Computed values

With PBE, we obtain for NbSnS2 in R-3m, No. 166 a unit-cell volume (hexagonal axes) of 258.6 Å³ and a number of formula units Z of 3.

Calculations on Ti3Ge in I4/mmm with r2SCAN yield a unit-cell volume of 129.4 Å³ and a number of formula units Z of 2.

Calculations on TiHfW2Si2Ge6 in C2, No. 5 with PBEsol yield a unit-cell volume (24 atoms) of 366.3 Å³.

With r2SCAN, we obtain for LuMgNi2As2 in P63/mmc a unit-cell volume (12 atoms) of 194.8 Å³.

Calculations on AuCuH2S2 in P2/c, No. 13 with r²SCAN+D4 yield a unit-cell volume of 197.9 Å³ and a number of formula units Z of 2.

Calculations on Mg4NaP3 in R-3m, No. 166 with r²SCAN+rVV10 yield a unit-cell volume (hexagonal axes) of 508.6 Å³, a number of atoms in the cell of 24 and a volume per atom of 21.19 Å³.

Calculations on InZnY2 in Amm2, No. 38 with PET-MAD-S 1.6 (machine-learned potential) yield a unit-cell volume (Z = 2) of 206.6 Å³.

With MACE-MPA-0 (machine-learned potential), we obtain for SnZnTi2 in I4/mmm, No. 139 a unit-cell volume of 137.7 Å³ and a number of atoms in the cell of 8.

With PET-MAD-S 1.6 (machine-learned potential), we obtain for CdSiPAs in I212121, No. 24 a unit-cell volume of 360.9 Å³ and a number of formula units Z of 4.

Calculations on As2O3 in Fdd2, No. 43 with PET-MAD-S 1.6 (machine-learned potential) (remark: doubtful: it relaxed to a cell whose proportions differ from the given one's by over 8%) yield a unit-cell volume (40 atoms) of 758.7 Å³.

Calculations on Nb2AlC in Cm, No. 8 with r2SCAN yield a unit-cell volume (8 atoms) of 116.4 Å³ and a volume per atom of 14.55 Å³.

With r2SCAN, we obtain for L12 ScAl3 in Pm-3m a unit-cell volume (4 atoms) of 68.23 Å³ and a volume per atom of 17.06 Å³.